the study of a defect in HSE06 (on r2SCAN's structures) gives interstitial H in ZnIr2Se4 (space group Fd-3m) a HSE06 donor charge transition level below the conduction band minimum of 0.83 eV, a defect acceptor ionization energy E_A − E_V calculated with HSE06 of 0.82 eV and a min(E_T − E_V, E_C − E_T) for the deepest defect level in HSE06 of 0.82 eV.